formula & space group & system & theory & mean lattice thermal conductivity at 300 K by the Boltzmann equation in r2SCAN, with one element's mass changed [W/(m K)] & lattice thermal conductivity in its best direction at 300 K by the Boltzmann equation in r2SCAN, with one element's mass changed [W/(m K)] & lattice thermal conductivity in its worst direction at 300 K by the Boltzmann equation in r2SCAN, with one element's mass changed [W/(m K)] & ratio of the best direction's lattice thermal conductivity to the worst's at 300 K by the Boltzmann equation in r2SCAN, with one element's mass changed & mean lattice thermal conductivity with one isotope of each element at 300 K by the Boltzmann equation in r2SCAN, with one element's mass changed [W/(m K)] & mean width of the phonons, as a share of their frequency, at 300 K by the Boltzmann equation in r2SCAN, with one element's mass changed [%] \\
\hline
MgBeTe$_{2}$ & I$\bar{4}$2d, tetragonal & temperature: 300, mass of: Be, mass: 63.5 & Boltzmann equation in r2SCAN+rVV10, with Be's mass set to 63.5 & 13.20 & 13.24 & 13.10 & 1.01 & 13.69 & 0.63 \\